Calculated properties

Sn0.75Fe0.25Pt3 [Pm-3m], random solid solution by r2SCAN meta-GGA → average Fe–Pt nearest-neighbor distance 2.78 Å, average Sn–Pt nearest-neighbor distance 2.84 Å